DFT results

compound; space group; method; unit cell volume (hexagonal axes) [Å³]; number of formula units Z
LaPd₂Sn; R-3m, #166; HSE06 hybrid DFT; 267.7; 3